Calculated properties

MnSnO3 (space group R3c); r2SCAN+rVV10; net magnetic moment 0.00 μB/formula unit
PrFe4P12 (space group #204); vdW-DF2 (remark: 4f moments left out); net magnetic moment 0.00 μB/formula unit
GdAgO2 (space group #194); r2SCAN; net magnetic moment 0.00 μB/formula unit
CsRbGa2O4 (space group #61); r2SCAN+rVV10; net magnetic moment 0.00 μB/formula unit
Ni8In (space group #139); BEEF-vdW; net magnetic moment 3.03 μB/formula unit
Mo2CrHg3B6P12 (space group #189); HSE06; net magnetic moment 1.02 μB/formula unit
Ba3Fe2IrO9 (space group R3m); r2SCAN; net magnetic moment 3.0 μB/formula unit
ZrNb3C4 (space group #166); r2SCAN; net magnetic moment 0.00 μB/formula unit
VFeCo2 (space group #225); r2SCAN; net magnetic moment 6.6 μB/formula unit
HfTiZn17 (space group #160); r2SCAN; net magnetic moment 0.00 μB/formula unit
V2Re3Ru2Al3 (space group #123); r2SCAN; net magnetic moment 0.00 μB/formula unit
Mo5NiP2 (space group #69); r2SCAN+rVV10; net magnetic moment 0.00 μB/formula unit